Simulation summary

DFT (r2SCAN) predicts that MgP2Sn (space group I-42d) has a me* in the ab plane of 0.19 mₑ and an electron m* (∥ c) of 0.19 mₑ. DFT (r2SCAN) gives LuNpO4 (space group P4/mmm) a me* in the ab plane of 1.4 mₑ. r2SCAN+rVV10 predicts that C14H18O10S2 (space group P-1) has a me* at 7° from the ab-plane normal of 6.1 mₑ and a me* along b of 11 mₑ. DFT (r2SCAN) predicts that NaNpW2O8 (space group I-4) has a me* in the ab plane of 1.6 mₑ and an electron m* (∥ c) of 9.9 mₑ. DFT (r2SCAN) gives Nb4O15Sr5 (space group P-3m1) a me* in the ab plane of 0.96 mₑ and an electron m* (∥ c) of 7.1 mₑ. r2SCAN+rVV10 gives C12H13BrO3 (space group P21) an a-axis electron effective mass of 4.7 mₑ and a me* along b of 4.8 mₑ. DFT (r2SCAN) predicts that KO12P4Sm (space group C2/c) has a me* along b of 0.50 mₑ, an effective mass mn* for electrons 14° away from the a axis of 0.53 mₑ and a me* at 14° from the ab-plane normal of 0.56 mₑ. DFT (r2SCAN) predicts that ordered Ba0.5Sr0.5Nb2O6 (space group P4/mmm) has a me* in the ab plane of 0.45 mₑ and an electron m* (∥ c) of 0.46 mₑ. r2SCAN+U+rVV10 gives In2VBr4 (space group Pbam) an electron m* (∥ c) of 0.22 mₑ, an a-axis electron effective mass of 0.64 mₑ and a me* along b of 1.6 mₑ. DFT (r2SCAN) gives BaGeO5Ti (space group C2/c) a me* at 4° from c of 0.81 mₑ, a me* along b of 2.7 mₑ and a me* (4° from a*) of 4.1 mₑ. r2SCAN+U gives NiO6TiY2 (space group R3) a me* in the ab plane of 6.7 mₑ and an electron m* (∥ c) of 8.1 mₑ. DFT (r2SCAN) predicts that CsO4Rb2V (space group Pmn21) has an a-axis electron effective mass of 0.67 mₑ, a me* along b of 0.76 mₑ and an electron m* (∥ c) of 0.83 mₑ. r2SCAN+rVV10 gives AuKTe (space group Pmma) an a-axis electron effective mass of 0.25 mₑ, an electron m* (∥ c) of 0.92 mₑ and a me* along b of 1.1 mₑ. r2SCAN+rVV10 gives C18H24CdN10O6 (space group P-1) an electron effective mass at 9° from [11−1] of 25 mₑ. r2SCAN+rVV10 gives MgSr2Te3 (space group Pnma) a me* along b of 0.27 mₑ, an a-axis electron effective mass of 0.47 mₑ and an electron m* (∥ c) of 0.74 mₑ. r2SCAN+rVV10 gives AtCl4K (space group I4/mcm) a me* in the ab plane of 1.7 mₑ and an electron m* (∥ c) of 0.77 mₑ. r2SCAN+rVV10 gives AsBa4I2N (space group P2/m) a me* along b of 0.36 mₑ, an electron effective mass at 2° from [101] of 0.38 mₑ and an electron effective mass at 4° from [10−1] of 2.0 mₑ. DFT (r2SCAN) gives olivine GeLiO4Sc an a-axis electron effective mass of 0.60 mₑ, a me* along b of 0.63 mₑ and an electron m* (∥ c) of 0.80 mₑ. DFT (r2SCAN) gives CuNaS3Zr (space group Cmcm) an a-axis electron effective mass of 0.31 mₑ, a me* along b of 3.6 mₑ and an electron m* (∥ c) of 6.0 mₑ. r2SCAN+rVV10 predicts that In2Se4Sn (space group P-42m) has a me* in the ab plane of 0.47 mₑ and an electron m* (∥ c) of 0.30 mₑ. r2SCAN+U+rVV10 gives ordered Cs0.5Na0.5VBr4 (space group R-3) a me* in the ab plane of 11 mₑ and an electron m* (∥ c) of 11 mₑ. r2SCAN+U gives F6NiTl (space group P-1) an electron effective mass at 4° from [10−1] of 3.5 mₑ, an electron effective mass at 13° from [110] of 5.9 mₑ and an electron effective mass at 24° from [1−11] of 15 mₑ. DFT (r2SCAN) predicts that La3O6Pd (space group R-3) has a me* in the ab plane of 19 mₑ and an electron m* (∥ c) of 29 mₑ. r2SCAN+U predicts that CaF6Mo (space group R-3) has a me* in the ab plane of 23 mₑ and an electron m* (∥ c) of 14 mₑ.